Compound & Space group & Method & Remark & Result \\
\hline
Pb2Si3 & C2/m & PET-OMat-S (machine-learned potential) & - & Voigt–Reuss–Hill shear modulus 24.78 GPa; Young's modulus E in the Hill approximation 63.70 GPa; Voigt-Reuss-Hill Poisson ratio ν_VRH 0.285; longitudinal wave velocity of the polycrystalline aggregate 3.715 km/s; transverse elastic wave velocity in the polycrystal 2.036 km/s; elastic Debye temperature θD 223.4 K \\
C2H6N4S & P-1 & r2SCAN+rVV10 & - & mean Bader atomic volume of carbon 7.8 Å^3; mean Bader atomic volume of hydrogen 3.2 Å^3; mean Bader atomic volume of nitrogen 17.3 Å^3; mean Bader atomic volume of sulfur 30.7 Å^3 \\
V2MoO8 & C2/m & r2SCAN + SOC & The undoped crystal's own electrons and holes change the coefficient by 10 μV/K or more up to 10²⁰ per cm³ at 300 K, up to 10²¹ at 600 K and up to 10²¹ at 900 K, and the second set's often at heavier doping and lower temperature too. Those values, of which some even have their sign reversed, hang on the gap, and on giving electrons and holes the same relaxation time. r2SCAN usually makes a gap too narrow & undoped thermopower at 300 K with ∇T along the direction of best electrical conduction -150 μV K⁻¹; undoped thermopower at 600 K with ∇T along the direction of best electrical conduction -77 μV K⁻¹; undoped thermopower at 900 K with ∇T along the direction of best electrical conduction -51 μV K⁻¹; 300 K undoped thermopower along the axis of second-highest σ -228 μV K⁻¹; 600 K undoped thermopower along the axis of second-highest σ -145 μV K⁻¹; 900 K undoped thermopower along the axis of second-highest σ -117 μV K⁻¹ \\
C14H9IN2 & P-1 & r2SCAN+rVV10 & - & incompressibility 13 GPa \\